DFT results

* Ag2CdI4 in I-42m: r2SCAN+rVV10, for one domain at 0 K size of the longitudinal piezoelectric coefficient d along c 0.0 pC/N
* B2 nickel monoaluminide: EAM (force field) lowest optical phonon at the zone centre (negative if imaginary) 272.2 cm⁻¹